Crystal	Symmetry	Theory	Result
NbOBr3	Imm2	r2SCAN+D4	conventional cell volume (20 atoms) 560.4 Å³
BaSrBiO<sub>4</sub>	I4mm	r²SCAN	conventional cell volume (14 atoms) 246.8 Å³